r²SCAN run on Zr₄RhSi (space group P4/mcc, No. 124) finished: partial DOS of Zr 4d states at E_F per eV and Zr atom = 1.03, partial DOS of Rh 4d states at E_F per eV and Rh atom = 0.31, partial DOS of Si 3p states at E_F per eV and Si atom = 0.17
r²SCAN run on Pd₈InSe₂ (space group Cm, No. 8) finished: partial DOS of Pd 4d states at E_F per eV and Pd atom = 0.36, partial DOS of In 5s states at E_F per eV and In atom = 0.084, partial DOS of In 5p states at E_F per eV and In atom = 0.25, partial DOS of Se 4p states at E_F per eV and Se atom = 0.50
r²SCAN run on LuCoC₂ (space group Amm2, No. 38) finished: partial DOS of Lu 5d states at E_F per eV and Lu atom = 0.25, partial DOS of Lu 4f states at E_F per eV and Lu atom = 0.005, partial DOS of Co 3d states at E_F per eV and Co atom = 0.88, partial DOS of C 2p states at E_F per eV and C atom = 0.14
r²SCAN run on BaSrMgZn (space group F-43m) finished: partial DOS of Ba 5d states at E_F per eV and Ba atom = 1.23, partial DOS of Sr 4d states at E_F per eV and Sr atom = 0.83, partial DOS of Zn 3d states at E_F per eV and Zn atom = 0.005
r²SCAN run on AgAu₅Zn₂ (space group Pbam, No. 55) finished: partial DOS of Ag 4d states at E_F per eV and Ag atom = 0.056, partial DOS of Au 5d states at E_F per eV and Au atom = 0.089, partial DOS of Zn 3d states at E_F per eV and Zn atom = 0.003
r²SCAN run on ScMgSn₃ (space group Pbcm, No. 57) finished: partial DOS of Sc 3d states at E_F per eV and Sc atom = 0.65, partial DOS of Sn 5s states at E_F per eV and Sn atom = 0.054, partial DOS of Sn 5p states at E_F per eV and Sn atom = 0.42
r2SCAN+U run on Yb2CuOsO6 (space group C2/m) finished: partial DOS of Yb 5d states at E_F per eV and Yb atom = 0.055, partial DOS of Yb 4f states at E_F per eV and Yb atom = 4.72, partial DOS of Cu 3d states at E_F per eV and Cu atom = 0.94, partial DOS of Os 5d states at E_F per eV and Os atom = 0.44, partial DOS of O 2p states at E_F per eV and O atom = 0.10
r²SCAN run on Sc₄RhIn₁₂ (space group Im3̄m, No. 229) finished: partial DOS of Sc 3d states at E_F per eV and Sc atom = 0.62, partial DOS of Rh 4d states at E_F per eV and Rh atom = 0.28, partial DOS of In 5s states at E_F per eV and In atom = 0.056, partial DOS of In 5p states at E_F per eV and In atom = 0.17
r2SCAN+rVV10 run on BaLa₂Te₃ (space group Immm, No. 71) finished: partial DOS of Ba 5d states at E_F per eV and Ba atom = 0.47, partial DOS of La 5d states at E_F per eV and La atom = 0.94, partial DOS of La 4f states at E_F per eV and La atom = 0.21, partial DOS of Te 5s states at E_F per eV and Te atom = 0.003, partial DOS of Te 5p states at E_F per eV and Te atom = 0.059
r²SCAN run on MoMn₃N (space group Pm3̄m, No. 221) finished: partial DOS of Mo 4d states at E_F per eV and Mo atom = 1.19, partial DOS of Mn 3d states at E_F per eV and Mn atom = 0.32, partial DOS of N 2p states at E_F per eV and N atom = 0.076
r²SCAN run on ZrNbSi (space group I4/mmm, No. 139) finished: partial DOS of Zr 4d states at E_F per eV and Zr atom = 0.49, partial DOS of Nb 4d states at E_F per eV and Nb atom = 0.60, partial DOS of Si 3p states at E_F per eV and Si atom = 0.13
r²SCAN run on PtCuAu₁₄ (space group Amm2, No. 38) finished: partial DOS of Pt 5d states at E_F per eV and Pt atom = 0.46, partial DOS of Cu 3d states at E_F per eV and Cu atom = 0.16, partial DOS of Au 5d states at E_F per eV and Au atom = 0.11